DFT results

r²SCAN predicts that MgZn3Se4 in I-42m has a convex hull distance ΔE_hull of 11 meV atom⁻¹, a crystal binding energy relative to isolated atoms of 3.02 eV per atom and a density of 4.72 g cm⁻³.
r2SCAN+rVV10 predicts that C10H10N4O6Zn in P2_1/c has a convex hull distance ΔE_hull of 236 meV atom⁻¹, a crystal binding energy relative to isolated atoms of 4.90 eV per atom and a density of 2.08 g cm⁻³.
r²SCAN predicts that RbNH2SO3 in Pbca has a convex hull distance ΔE_hull of 64 meV atom⁻¹, a crystal binding energy relative to isolated atoms of 3.95 eV per atom and a density of 2.88 g cm⁻³.
r2SCAN+U gives CaCoFeF6 in P4_2nm a convex hull distance ΔE_hull of 41 meV atom⁻¹ and a density of 3.77 g cm⁻³.
r²SCAN gives Na5P3O10 in C2/c a convex hull distance ΔE_hull of 0.0 meV atom⁻¹, a crystal binding energy relative to isolated atoms of 4.86 eV per atom and a density of 2.64 g cm⁻³. When Na5P3O10 (phase not stated) is measured, the density is 2.55 g/cm³.
r2SCAN+rVV10 gives K2TlYCl6 in P2_1/c a convex hull distance ΔE_hull of 34 meV atom⁻¹, a crystal binding energy relative to isolated atoms of 3.91 eV per atom, a density of 3.20 g cm⁻³ and an E_form (SOC) of -2.248 eV per atom.
r²SCAN gives Mg2HfO4 in Fd-3m a convex hull distance ΔE_hull of 78 meV atom⁻¹, a crystal binding energy relative to isolated atoms of 6.27 eV per atom, a density of 6.07 g cm⁻³ and an E_form (SOC) of -3.250 eV per atom.
r2SCAN+rVV10 gives Cs2AuICl6 in I4/mmm a convex hull distance ΔE_hull of 72 meV atom⁻¹, a crystal binding energy relative to isolated atoms of 2.68 eV per atom, a density of 4.11 g cm⁻³ and an E_form (SOC) of -1.208 eV per atom.